Calculated properties

Crystal; Theory; Remark; Theoretical energy gap excluding band tails [eV]
Ge–Si–As–Se glass (25 at.% Ge, 13 at.% Si, 16 at.% As and 46 at.% Se); hybrid DFT (HSE06); a learned potential made the glass; 1.966